* Ag4GaAl7 in P-3m1, no. 164: r2SCAN cell volume per atom 16.4 Å³ per atom
* Nb4AuC2O in P-6m2, no. 187: r2SCAN hyperbolic window width 0.00 eV, average interband ε₂ between 800 and 2500 nm 43